hexagonal Zr$_{6}$PdAl$_{2}$ (P-62m, hexagonal) | r²SCAN | absolute value of eQV_zz/h at the aluminum nucleus: 11.5 MHz | highest ν$_{NQR}$(Al): 3.46 MHz
monoclinic CsRbTcO$_{4}$ (P2$_{1}$/m, monoclinic) | r²SCAN | absolute value of eQV_zz/h at the rubidium nucleus: 14.5 MHz | highest ν$_{NQR}$(Rb): 7.35 MHz | technetium electric field gradient (V$_{zz}$): 13.1 ×10²¹ V/m² | EFG asymmetry parameter η at the Tc site: 0.13 | absolute value of eQV_zz/h at the technetium nucleus: 40.7 MHz | highest ν$_{NQR}$(Tc): 6.78 MHz
Nb3CrMn2 (P4/mmm) | r²SCAN | absolute value of eQV_zz/h at the manganese nucleus: 5.03 MHz | highest ν$_{NQR}$(Mn): 1.51 MHz
LiSb4F13 (I-4) | r²SCAN | absolute value of eQV_zz/h at the antimony nucleus: 452 MHz | highest ν$_{NQR}$(Sb): 135 MHz
tetragonal Mo$_{4}$MnSiB$_{2}$ (I4/mcm, tetragonal) | r²SCAN | absolute value of eQV_zz/h at the manganese nucleus: 7.36 MHz | highest ν$_{NQR}$(Mn): 1.99 MHz | silicon electric field gradient (V$_{zz}$): 1.77 ×10²¹ V/m² | EFG asymmetry parameter η at the Si site: 0.03 | boron electric field gradient (V$_{zz}$): 0.47 ×10²¹ V/m² | EFG asymmetry parameter η at the B site: 0.94
monoclinic Li$_{2}$CaThTe$_{4}$ (P2/m, monoclinic) | r²SCAN+rVV10 | absolute value of eQV_zz/h at the thorium nucleus: 861 MHz | highest ν$_{NQR}$(Th): 253 MHz
LaCoC (P21/c) | r²SCAN | absolute value of eQV_zz/h at the cobalt nucleus: 86.9 MHz | highest ν$_{NQR}$(Co): 18.6 MHz | carbon electric field gradient (V$_{zz}$): 2.82 ×10²¹ V/m² | EFG asymmetry parameter η at the C site: 0.75
monoclinic TlAgMn$_{2}$Br$_{6}$ (C2/c, monoclinic) | r²SCAN+U+rVV10 | absolute value of eQV_zz/h at the manganese nucleus: 9.46 MHz | highest ν$_{NQR}$(Mn): 2.57 MHz
Ca2Mg3Zn3Ge3 (P-62m) | r²SCAN | absolute value of eQV_zz/h at the magnesium nucleus: 6.21 MHz | highest ν$_{NQR}$(Mg): 1.86 MHz | zinc electric field gradient (V$_{zz}$): 2.95 ×10²¹ V/m² | EFG asymmetry parameter η at the Zn site: 0.29 | absolute value of eQV_zz/h at the zinc nucleus: 8.70 MHz | highest ν$_{NQR}$(Zn): 2.57 MHz
CaPtZnGe2 (I-4m2) | r²SCAN | absolute value of eQV_zz/h at the zinc nucleus: 2.45 MHz | highest ν$_{NQR}$(Zn): 0.736 MHz | germanium electric field gradient (V$_{zz}$): 3.80 ×10²¹ V/m² | absolute value of eQV_zz/h at the germanium nucleus: 18.0 MHz | highest ν$_{NQR}$(Ge): 2.98 MHz
monoclinic C$_{15}$H$_{10}$BrHgI$_{2}$N$_{3}$O (P2$_{1}$/m, monoclinic) | r²SCAN+rVV10 | absolute value of eQV_zz/h at the bromine nucleus: 551 MHz | highest ν$_{NQR}$(Br): 276 MHz
rhombohedral VCo$_{2}$Pd (R-3m, rhombohedral) | r²SCAN | absolute value of eQV_zz/h at the palladium nucleus: 96.2 MHz | highest ν$_{NQR}$(Pd): 27.9 MHz
orthorhombic SrCaPdSi$_{3}$ (Fmmm, orthorhombic) | r²SCAN | absolute value of eQV_zz/h at the calcium nucleus: 1.02 MHz | highest ν$_{NQR}$(Ca): 0.214 MHz | palladium electric field gradient (V$_{zz}$): 13.9 ×10²¹ V/m² | EFG asymmetry parameter η at the Pd site: 0.10 | absolute value of eQV_zz/h at the palladium nucleus: 222 MHz | highest ν$_{NQR}$(Pd): 66.3 MHz
orthorhombic HfTi$_{6}$Bi (Amm2, orthorhombic) | r²SCAN | absolute value of eQV_zz/h at the bismuth nucleus: 95.8 MHz | highest ν$_{NQR}$(Bi): 15.9 MHz
tetragonal La$_{2}$Pt$_{4}$AlSn$_{3}$ (P-4m2, tetragonal) | r²SCAN | absolute value of eQV_zz/h at the aluminum nucleus: 3.39 MHz | highest ν$_{NQR}$(Al): 1.02 MHz
monoclinic Zn$_{2}$VIO$_{7}$ (Pc, monoclinic) | r²SCAN | absolute value of eQV_zz/h at the iodine nucleus: 904 MHz | highest ν$_{NQR}$(I): 271 MHz
orthorhombic TaMo (Cmmm, orthorhombic) | r²SCAN | absolute value of eQV_zz/h at the molybdenum nucleus: 0.881 MHz | highest ν$_{NQR}$(Mo): 0.258 MHz
tetragonal Zr$_{2}$MnGa$_{8}$ (P4/mmm, tetragonal) | r²SCAN | absolute value of eQV_zz/h at the manganese nucleus: 16.3 MHz | highest ν$_{NQR}$(Mn): 4.89 MHz
CuZrF6 (P-1) | r²SCAN | absolute value of eQV_zz/h at the zirconium nucleus: 35.0 MHz | highest ν$_{NQR}$(Zr): 10.5 MHz
HfCoB3 (Cmcm) | r²SCAN | absolute value of eQV_zz/h at the cobalt nucleus: 25.5 MHz | highest ν$_{NQR}$(Co): 5.16 MHz
rhombohedral LuCd$_{2}$SbO$_{6}$ (R3, rhombohedral) | r²SCAN | absolute value of eQV_zz/h at the antimony nucleus: 3.37 MHz | highest ν$_{NQR}$(Sb): 1.01 MHz
orthorhombic Ba$_{2}$ZnMoN$_{4}$ (Pmmn, orthorhombic) | r²SCAN | absolute value of eQV_zz/h at the zinc nucleus: 4.88 MHz | highest ν$_{NQR}$(Zn): 1.46 MHz | molybdenum electric field gradient (V$_{zz}$): -8.98 ×10²¹ V/m² | EFG asymmetry parameter η at the Mo site: 0.43 | absolute value of eQV_zz/h at the molybdenum nucleus: 4.78 MHz | highest ν$_{NQR}$(Mo): 1.39 MHz
trigonal CaPtSbO$_{6}$ (P-31c, trigonal) | r²SCAN | absolute value of eQV_zz/h at the antimony nucleus: 97.5 MHz | highest ν$_{NQR}$(Sb): 29.2 MHz | oxygen electric field gradient (V$_{zz}$): -9.62 ×10²¹ V/m² | EFG asymmetry parameter η at the O site: 0.94 | absolute value of eQV_zz/h at the oxygen nucleus: 5.96 MHz | highest ν$_{NQR}$(O): 1.59 MHz
rhombohedral Ti$_{3}$Ta$_{3}$Pt$_{2}$ (R32, rhombohedral) | r²SCAN | absolute value of eQV_zz/h at the tantalum nucleus: 1878 MHz | highest ν$_{NQR}$(Ta): 402 MHz
monoclinic strontium tantalum oxynitride (Cc, monoclinic) | r²SCAN | absolute value of eQV_zz/h at the tantalum nucleus: 959 MHz | highest ν$_{NQR}$(Ta): 190 MHz | nitrogen electric field gradient (V$_{zz}$): -2.85 ×10²¹ V/m² | EFG asymmetry parameter η at the N site: 0.25 | absolute value of eQV_zz/h at the nitrogen nucleus: 1.41 MHz | highest ν$_{NQR}$(N): 1.14 MHz
CsNaSnF6 (P312) | r²SCAN | absolute value of eQV_zz/h at the sodium nucleus: 1.45 MHz | highest ν$_{NQR}$(Na): 0.726 MHz | tin electric field gradient (V$_{zz}$): 1.08 ×10²¹ V/m² | EFG asymmetry parameter η at the Sn site: 0.00 | fluorine electric field gradient (V$_{zz}$): 10.7 ×10²¹ V/m² | EFG asymmetry parameter η at the F site: 0.05
orthorhombic LiPdGeO$_{4}$ (Imma, orthorhombic) | r²SCAN | absolute value of eQV_zz/h at the germanium nucleus: 13.5 MHz | highest ν$_{NQR}$(Ge): 2.25 MHz
tetragonal CaSc$_{2}$Ga$_{3}$ (P4/mmm, tetragonal) | r²SCAN | absolute value of eQV_zz/h at the scandium nucleus: 6.48 MHz | highest ν$_{NQR}$(Sc): 1.39 MHz
LaNiCuAl5 (Imm2) | r²SCAN | absolute value of eQV_zz/h at the nickel nucleus: 7.74 MHz | highest ν$_{NQR}$(Ni): 4.22 MHz | copper electric field gradient (V$_{zz}$): 1.16 ×10²¹ V/m² | EFG asymmetry parameter η at the Cu site: 0.30 | absolute value of eQV_zz/h at the copper nucleus: 6.18 MHz | highest ν$_{NQR}$(Cu): 3.13 MHz
monoclinic CaI$_{2}$·4H$_{2}$O (P2$_{1}$/c, monoclinic) | r²SCAN+rVV10 | absolute value of eQV_zz/h at the iodine nucleus: 127 MHz | highest ν$_{NQR}$(I): 37.0 MHz
CuMnTaO6 (P42nm) | r²SCAN+U | absolute value of eQV_zz/h at the manganese nucleus: 5.99 MHz | highest ν$_{NQR}$(Mn): 1.68 MHz | tantalum electric field gradient (V$_{zz}$): -15.1 ×10²¹ V/m² | EFG asymmetry parameter η at the Ta site: 0.33 | absolute value of eQV_zz/h at the tantalum nucleus: 1161 MHz | highest ν$_{NQR}$(Ta): 246 MHz
hexagonal CrNiAs (P-62m, hexagonal) | r²SCAN | absolute value of eQV_zz/h at the nickel nucleus: 3.68 MHz | highest ν$_{NQR}$(Ni): 1.85 MHz